Simulation summary

CoHoSi (Pnma)
functional: DFT (PBE)
cell volume V (12 atoms): 197.2 Å³

PtIrTe3 (R-3m)
functional: r²SCAN+rVV10
cell volume V (hexagonal axes, Z = 6): 712.2 Å³

NiTl2Br4 (P4/mmm)
functional: HSE06 hybrid DFT
cell volume V (Z = 1): 249.3 Å³
volume per atom: 35.61 Å³

HfZr2CN2 (Imm2)
functional: r2SCAN meta-GGA
cell volume V (Z = 2): 146.8 Å³

InLi2Sb (P4/mmm)
functional: DFT (PBEsol)
cell volume V: 79.16 Å³
number of atoms in the cell: 4

bismuth iron oxide (BiFeO3) (R-3c)
functional: AM05+U
cell volume V (hexagonal axes): 353.1 Å³
number of formula units Z: 6
volume per atom: 11.77 Å³

RuNbC (P4/nmm)
functional: PET-OMat-S (machine-learned potential)
cell volume V (Z = 2): 75.10 Å³
volume per atom: 12.52 Å³

Ga3InB3As7 (R3m)
functional: PET-MAD-S 1.6 (machine-learned potential)
cell volume V (hexagonal axes): 814.3 Å³
number of formula units Z: 3
volume per atom: 19.39 Å³

Ca2BN2H (I4/mmm)
functional: r²SCAN0
cell volume V (12 atoms): 148.8 Å³
volume per atom: 12.40 Å³

AlB2-type scandium diboride
functional: PET-OMATPES (a learned potential that was trained on r²SCAN), at its own relaxed structure and not DFT's
cell volume V: 30.30 Å³
number of atoms in the cell: 3

AlHfPd2 (P4/mmm)
functional: HSE06 hybrid DFT
cell volume V (Z = 1): 64.52 Å³

Ag3Sc2La3 (Immm)
functional: r2SCAN meta-GGA
cell volume V (Z = 2): 431.2 Å³
volume per atom: 26.95 Å³

Ga4ZnCu11 (Pmm2)
functional: r2SCAN meta-GGA
cell volume V: 196.8 Å³
number of formula units Z: 1
volume per atom: 12.30 Å³

Zn3Cd2Se2Te3 (R3m)
functional: r2SCAN meta-GGA
cell volume V (hexagonal axes): 860.3 Å³
number of formula units Z: 3
volume per atom: 28.68 Å³

Mn2Sr2BaO5 (Immm)
functional: PBE+U
cell volume V (Z = 2): 322.0 Å³

Zn2Si2PAs3 (C2)
functional: WC
cell volume V: 337.1 Å³
number of formula units Z: 2
volume per atom: 21.07 Å³